Calculations on Ge2WO5 (C2/m, #12) with PBEsol yield a unit cell volume of 476.9 Å³, a number of atoms in the cell of 32 and a volume per atom of 14.90 Å³.
Calculations on Ba3LaPb2 (Immm, #71) with PBEsol (remark: doubtful) yield a volume of the unit cell (12 atoms) of 495.0 Å³.
With PET-OMAD-S (machine-learned potential), we obtain for Hg3ZnSe3Te (R3m, #160) a cell volume V (hexagonal axes) of 682.2 Å³, a number of atoms in the cell of 24 and a volume per atom of 28.43 Å³.
With r²SCAN, we obtain for K2LiBO3 (C2) a unit cell volume (Z = 4) of 387.5 Å³.
Calculations on CaO2 (Immm) with GAM yield a volume of the unit cell (Z = 2) of 79.55 Å³ and a volume per atom of 13.26 Å³.
Calculations on SmPt4B (P6/mmm, #191) with r²SCAN yield a cell volume V of 195.7 Å³, a number of atoms in the cell of 12 and a volume per atom of 16.31 Å³.
Calculations on Ni9ZnIn2 (P4/mmm, #123) with PET-OMat-S (machine-learned potential) yield a volume of the conventional unit cell (Z = 1) of 149.5 Å³.
Calculations on I (I41/amd, #141) with PBE yield a volume of the unit cell of 355.4 Å³ and a number of atoms in the cell of 8.
With r²SCAN+rVV10, we obtain for SOF2 (Pmn21) a unit cell volume (8 atoms) of 122.9 Å³.
Calculations on Ta2NbPN2 (Pm, #6) with PBEsol yield a unit cell volume of 78.73 Å³ and a number of formula units Z of 1.
With rev-vdW-DF2, we obtain for AgCrP2S6 (P2/c, #13) (remark: not the ground state) a conventional cell volume of 402.4 Å³ and a number of formula units Z of 2.
With SevenNet-l3i5 (machine-learned potential), we obtain for Cs3RbAg2P2 (Pm) a unit cell volume (8 atoms) of 288.2 Å³.
Calculations on Li3Sb (Immm) with TM yield a unit cell volume of 134.3 Å³ and a number of formula units Z of 2.
Calculations on A-site-ordered perovskite Cu3Mn4ThO12 with r²SCAN+U yield a unit cell volume (40 atoms) of 399.2 Å³.
With PET-MAD-S 1.6 (machine-learned potential), we obtain for Sn2SSe (I41/amd, #141) a volume of the conventional unit cell (16 atoms) of 417.7 Å³.
Calculations on BaPbHgO2Br2 (Cm, #8) with r²SCAN+rVV10 yield a unit cell volume (14 atoms) of 343.3 Å³.
Calculations on NaBrI6 (R-3m, #166) with PBEsol yield a cell volume V (hexagonal axes) of 1085 Å³ and a number of formula units Z of 3.
With PBEsol, we obtain for In3AlAs4 (R3m, #160) a unit cell volume (hexagonal axes) of 644.1 Å³ and a number of formula units Z of 3.
With r²SCAN, we obtain for Ag8Ru8O27 (P-4m2) a cell volume V of 515.6 Å³ and a number of atoms in the cell of 43.
Calculations on MgHfSn2 (R-3m, #166) with PBEsol yield a cell volume (hexagonal axes) of 267.0 Å³, a number of atoms in the cell of 12 and a volume per atom of 22.25 Å³.
With PET-OMat-S (machine-learned potential), we obtain for Ir3Co7 (P3m1, #156) a volume of the unit cell of 122.5 Å³, a number of formula units Z of 1 and a volume per atom of 12.25 Å³.
With PET-OMAD-S (machine-learned potential), we obtain for Y2Au2SiGe (Cm) a unit cell volume (24 atoms) of 479.8 Å³ and a volume per atom of 19.99 Å³.
Calculations on S (Cmcm) with r²SCAN+D3(BJ) yield a volume of the unit cell (8 atoms) of 189.9 Å³.
Calculations on Cd2Zn3S4Se (Imm2, #44) with r²SCAN yield a volume of the unit cell of 447.3 Å³ and a number of atoms in the cell of 20.